HSE06 with spin–orbit coupling run on BaCaSi [Pnma], electrons finished: 300 K Seebeck coefficient when doped to 1e+18 carriers per cubic centimeter = -365 μV K⁻¹, 300 K Seebeck coefficient when doped to 1e+19 carriers per cubic centimeter = -179 μV K⁻¹, 300 K Seebeck coefficient when doped to 1e+20 carriers per cubic centimeter = -58 μV K⁻¹